With DFT (r2SCAN), we obtain for antiperovskite Fe3PtN a scattering efficiency of the strongest Raman line of 0 ×10⁻⁹ per cm per sr and a summed Raman efficiency ΣS_i (all peaks) of 0 ×10⁻⁹ per cm per sr. With DFT (r2SCAN), we obtain for Cu7Ag (Fm-3m) a scattering efficiency of the strongest Raman line of 0 ×10⁻⁹ per cm per sr and a summed Raman efficiency ΣS_i (all peaks) of 0 ×10⁻⁹ per cm per sr.